Computed values

According to a learned potential, harmonic, on a structure that the potential relaxed and DFT didn't, rhombohedral In₈CdY₇Te₁₆ (space group R3̄m) (element: Cd) has a MLIP ratio of the top to the bottom of the first phonon gap (1 if gapless) of 1, a ZPE (MLIP) of 17.0 meV/atom, a vibrational entropy at 298 K from a machine-learning potential of 1546 J/(mol K), an average vibrational frequency of Cd from a machine-learning potential of 62 cm-1 and a √⟨u²⟩ per Cartesian direction for Cd at T = 298 K (machine-learned force field) of 0.176 Å. At the a learned potential, harmonic, on a structure that the potential relaxed and DFT didn't level, Bi3Fe2GaO9 (space group Cc) shows a MLIP ratio of the top to the bottom of the first phonon gap (1 if gapless) of 1.15, a ZPE (MLIP) of 57.2 meV/atom and a vibrational entropy at 298 K from a machine-learning potential of 351 J/(mol K). At the PET-MAD, harmonic, on a structure that the potential relaxed and DFT didn't level, triclinic AgSiTe₂ (space group P1̄) shows a MLIP ratio of the top to the bottom of the first phonon gap (1 if gapless) of 1.49, a ZPE (MLIP) of 27.4 meV/atom and a vibrational entropy at 298 K from a machine-learning potential of 169.6 J/(mol K). At the a learned potential, harmonic, on a structure that the potential relaxed and DFT didn't level, hexagonal Zr₄C₃Bi (space group P6₃/mmc) shows a MLIP ratio of the top to the bottom of the first phonon gap (1 if gapless) of 1.45, a ZPE (MLIP) of 58.0 meV/atom and a vibrational entropy at 298 K from a machine-learning potential of 179.2 J/(mol K). At the PET-MAD, harmonic, on a structure that the potential relaxed and DFT didn't level, triclinic Sc₃Se₅ (space group P1̄) shows a MLIP ratio of the top to the bottom of the first phonon gap (1 if gapless) of 1, a ZPE (MLIP) of 29.3 meV/atom and a vibrational entropy at 298 K from a machine-learning potential of 278.4 J/(mol K). According to a learned potential, harmonic, on a structure that the potential relaxed and DFT didn't, tetragonal InMnCuSe₃ (space group P4̄) has a MLIP ratio of the top to the bottom of the first phonon gap (1 if gapless) of 1.06, a ZPE (MLIP) of 27.0 meV/atom and a vibrational entropy at 298 K from a machine-learning potential of 231.6 J/(mol K). According to PET-MAD, harmonic, on a structure that the potential relaxed and DFT didn't, orthorhombic NbLi₃O₃ (space group Pmn2₁) has a MLIP ratio of the top to the bottom of the first phonon gap (1 if gapless) of 1, a ZPE (MLIP) of 75.3 meV/atom and a vibrational entropy at 298 K from a machine-learning potential of 99.4 J/(mol K). According to a learned potential, harmonic, on a structure that the potential relaxed and DFT didn't, rhombohedral Au₁₇Ba₂ (space group R3̄m) (element: Ba) has a MLIP ratio of the top to the bottom of the first phonon gap (1 if gapless) of 1, a ZPE (MLIP) of 16.6 meV/atom, a vibrational entropy at 298 K from a machine-learning potential of 931 J/(mol K), an average vibrational frequency of Ba from a machine-learning potential of 93 cm-1 and a √⟨u²⟩ per Cartesian direction for Ba at T = 298 K (machine-learned force field) of 0.101 Å. At the a learned potential, harmonic, on a structure that the potential relaxed and DFT didn't level, columbite-type Nb₂NiO₆ shows a MLIP ratio of the top to the bottom of the first phonon gap (1 if gapless) of 1, a ZPE (MLIP) of 72.1 meV/atom and a vibrational entropy at 298 K from a machine-learning potential of 154.8 J/(mol K). At the PET-OMat, harmonic, on a structure that the potential relaxed and DFT didn't level, orthorhombic Sc₂MnBaS₅ (space group Pnnm) shows a MLIP ratio of the top to the bottom of the first phonon gap (1 if gapless) of 1, a ZPE (MLIP) of 35.2 meV/atom and a vibrational entropy at 298 K from a machine-learning potential of 278.1 J/(mol K). At the a learned potential, harmonic, on a structure that the potential relaxed and DFT didn't level, tetragonal MnNiZnO₄ (space group P4₃22) shows a MLIP ratio of the top to the bottom of the first phonon gap (1 if gapless) of 1, a ZPE (MLIP) of 72.2 meV/atom and a vibrational entropy at 298 K from a machine-learning potential of 114.8 J/(mol K). According to a learned potential, harmonic, on a structure that the potential relaxed and DFT didn't, ScPt3 (space group Pm-3m) (element: Sc) has a MLIP ratio of the top to the bottom of the first phonon gap (1 if gapless) of 1.21, a ZPE (MLIP) of 28.9 meV/atom, a vibrational entropy at 298 K from a machine-learning potential of 139.6 J/(mol K), an average vibrational frequency of Sc from a machine-learning potential of 243 cm-1 and a √⟨u²⟩ per Cartesian direction for Sc at T = 298 K (machine-learned force field) of 0.064 Å. At the PET-OMat, harmonic, on a structure that the potential relaxed and DFT didn't level, orthorhombic CrMoTi₂ (space group Pmma) shows a MLIP ratio of the top to the bottom of the first phonon gap (1 if gapless) of 1, a ZPE (MLIP) of 35.6 meV/atom and a vibrational entropy at 298 K from a machine-learning potential of 116.0 J/(mol K). According to a learned potential, harmonic, on a structure that the potential relaxed and DFT didn't, MoCoPd3P5 (space group P21) has a MLIP ratio of the top to the bottom of the first phonon gap (1 if gapless) of 1, a ZPE (MLIP) of 45.8 meV/atom and a vibrational entropy at 298 K from a machine-learning potential of 267 J/(mol K). At the PET-MAD, harmonic, on a structure that the potential relaxed and DFT didn't level, monoclinic ZnHg₂O₃ (space group Pc) shows a MLIP ratio of the top to the bottom of the first phonon gap (1 if gapless) of 1.11, a ZPE (MLIP) of 48.1 meV/atom and a vibrational entropy at 298 K from a machine-learning potential of 186.0 J/(mol K). At the a learned potential, harmonic, on a structure that the potential relaxed and DFT didn't level, tetragonal VFeSbO₆ (space group P4₂nm) shows a MLIP ratio of the top to the bottom of the first phonon gap (1 if gapless) of 1, a ZPE (MLIP) of 75.3 meV/atom and a vibrational entropy at 298 K from a machine-learning potential of 142.2 J/(mol K). According to PET-MAD, harmonic, on a structure that the potential relaxed and DFT didn't, orthorhombic NbInO₃ (space group Pca2₁) has a MLIP ratio of the top to the bottom of the first phonon gap (1 if gapless) of 1.08, a ZPE (MLIP) of 55.7 meV/atom and a vibrational entropy at 298 K from a machine-learning potential of 127.0 J/(mol K). According to a learned potential, harmonic, on a structure that the potential relaxed and DFT didn't, Fe3Al2Si3O12 (space group Ia-3d) (element: Fe) has a MLIP ratio of the top to the bottom of the first phonon gap (1 if gapless) of 1.24, a ZPE (MLIP) of 87.5 meV/atom, a vibrational entropy at 298 K from a machine-learning potential of 294 J/(mol K), an average vibrational frequency of Fe from a machine-learning potential of 166 cm-1 and a √⟨u²⟩ per Cartesian direction for Fe at T = 298 K (machine-learned force field) of 0.087 Å. In the lab, Fe3Al2Si3O12 (Ia-3d) shows a standard entropy of 342.6 J/(mol K) (almandine, 298 K, calorimetry). According to a learned potential, harmonic, on a structure that the potential relaxed and DFT didn't, cubic Fe₃Ta₂Sc₂Ge (space group Pn3̄m) (element: Ge) has a MLIP ratio of the top to the bottom of the first phonon gap (1 if gapless) of 1.07, a ZPE (MLIP) of 32.7 meV/atom, a vibrational entropy at 298 K from a machine-learning potential of 257.6 J/(mol K), an average vibrational frequency of Ge from a machine-learning potential of 186 cm-1 and a √⟨u²⟩ per Cartesian direction for Ge at T = 298 K (machine-learned force field) of 0.076 Å. According to PET-MAD, harmonic, on a structure that the potential relaxed and DFT didn't, orthorhombic TiHf₂N₄ (space group Cmc2₁) has a MLIP ratio of the top to the bottom of the first phonon gap (1 if gapless) of 1, a ZPE (MLIP) of 70.2 meV/atom and a vibrational entropy at 298 K from a machine-learning potential of 130.9 J/(mol K). At the PET-MAD, harmonic, on a structure that the potential relaxed and DFT didn't level, monoclinic SnAlInO₅ (space group P2/m) shows a MLIP ratio of the top to the bottom of the first phonon gap (1 if gapless) of 1, a ZPE (MLIP) of 74.0 meV/atom and a vibrational entropy at 298 K from a machine-learning potential of 137.6 J/(mol K). According to PET-MAD, harmonic, on a structure that the potential relaxed and DFT didn't, orthorhombic SnZr₂O₆ (space group Pbcn) has a MLIP ratio of the top to the bottom of the first phonon gap (1 if gapless) of 1, a ZPE (MLIP) of 67.5 meV/atom and a vibrational entropy at 298 K from a machine-learning potential of 166.5 J/(mol K). According to PET-OMat, harmonic, on a structure that the potential relaxed and DFT didn't, monoclinic WRh₂O₇ (space group P2₁) has a MLIP ratio of the top to the bottom of the first phonon gap (1 if gapless) of 1.07, a ZPE (MLIP) of 73.3 meV/atom and a vibrational entropy at 298 K from a machine-learning potential of 170 J/(mol K). According to PET-MAD, harmonic, on a structure that the potential relaxed and DFT didn't, orthorhombic Ni₄ScSi₃ (space group Amm2) has a MLIP ratio of the top to the bottom of the first phonon gap (1 if gapless) of 1.03, a ZPE (MLIP) of 45.8 meV/atom and a vibrational entropy at 298 K from a machine-learning potential of 196.0 J/(mol K). At the a learned potential, harmonic, on a structure that the potential relaxed and DFT didn't level, Hf2OsBeB (space group Pmc21) shows a MLIP ratio of the top to the bottom of the first phonon gap (1 if gapless) of 2.11, a ZPE (MLIP) of 55.7 meV/atom and a vibrational entropy at 298 K from a machine-learning potential of 121.5 J/(mol K). At the PET-OMat, harmonic, on a structure that the potential relaxed and DFT didn't level, rhombohedral ZrMnPbO₅ (space group R3̄) shows a MLIP ratio of the top to the bottom of the first phonon gap (1 if gapless) of 1.02, a ZPE (MLIP) of 58.3 meV/atom and a vibrational entropy at 298 K from a machine-learning potential of 190.4 J/(mol K). According to a learned potential, harmonic, on a structure that the potential relaxed and DFT didn't, HfTi3Ir4GeSb3 (space group P-4m2) has a MLIP ratio of the top to the bottom of the first phonon gap (1 if gapless) of 1, a ZPE (MLIP) of 32.2 meV/atom and a vibrational entropy at 298 K from a machine-learning potential of 386 J/(mol K). According to a learned potential, harmonic, on a structure that the potential relaxed and DFT didn't, alpha-quartz SiO₂ (space group P3₂21) has a MLIP ratio of the top to the bottom of the first phonon gap (1 if gapless) of 1.02, a ZPE (MLIP) of 107.0 meV/atom and a vibrational entropy at 298 K from a machine-learning potential of 40.5 J/(mol K). In the lab, SiO2 (P3221) shows a standard entropy of 41.46 J/(mol K) (low quartz (α), 298 K). At the PET-MAD, harmonic, on a structure that the potential relaxed and DFT didn't level, orthorhombic Ga₂SiO₅ (space group Pnma) shows a MLIP ratio of the top to the bottom of the first phonon gap (1 if gapless) of 1.03, a ZPE (MLIP) of 83.7 meV/atom and a vibrational entropy at 298 K from a machine-learning potential of 129.6 J/(mol K). At the a learned potential, harmonic, on a structure that the potential relaxed and DFT didn't level, orthorhombic Ta₄FeO₁₁ (space group C222₁) (element: Fe) shows a MLIP ratio of the top to the bottom of the first phonon gap (1 if gapless) of 1.03, a ZPE (MLIP) of 70.2 meV/atom, a vibrational entropy at 298 K from a machine-learning potential of 317 J/(mol K) and an average vibrational frequency of Fe from a machine-learning potential of 162 cm-1. According to PET-OMat, harmonic, on a structure that the potential relaxed and DFT didn't, orthorhombic TaTiTbN₄ (space group Pnma) has a MLIP ratio of the top to the bottom of the first phonon gap (1 if gapless) of 1, a ZPE (MLIP) of 67.4 meV/atom and a vibrational entropy at 298 K from a machine-learning potential of 139.3 J/(mol K). According to a learned potential, harmonic, on a structure that the potential relaxed and DFT didn't, zincblende MgS has a MLIP ratio of the top to the bottom of the first phonon gap (1 if gapless) of 1.08, a ZPE (MLIP) of 47.4 meV/atom and a vibrational entropy at 298 K from a machine-learning potential of 49.2 J/(mol K). When MgS (Fm-3m) is measured, the standard entropy is 50 J/(mol K) (298 K).